DFT results

DFT (r2SCAN) gives orthorhombic LaTh3N4 (#65) an energy above hull of 8 meV/atom, a cohesive energy of 6.82 eV/atom, a states at Fermi level of 0.38 per eV per atom, an unenhanced Sommerfeld coefficient of 7.12 mJ/(mol K²), a density of 10.53 g/cm³ and a formation energy with spin-orbit coupling of -1.704 eV/atom.
DFT (r2SCAN) predicts that tetragonal LaZrPd6 (#123) has an energy above hull of 5 meV/atom, a cohesive energy of 5.11 eV/atom, a states at Fermi level of 0.20 per eV per atom, an unenhanced Sommerfeld coefficient of 3.68 mJ/(mol K²) and a density of 10.47 g/cm³.